DFT results

| Formula | Space group | Functional | Result |
|---|---|---|---|
| cubic spinel Ge3N4 | - | PBEsol | cell volume V 557.9 Å³; number of formula units Z 8 |
| C7H6FNO4 | C2/c, monoclinic | r2SCAN+rVV10 | volume of the conventional unit cell 729.6 Å³; number of atoms in the cell 76; volume per atom 9.600 Å³ |
| MnAl | Pmma, orthorhombic | r2SCAN | cell volume V (4 atoms) 56.24 Å³; volume per atom 14.06 Å³ |
| Cd3Hg3TeS3Se2 | Cm, monoclinic | PBEsol | conventional cell volume (24 atoms) 661.2 Å³ |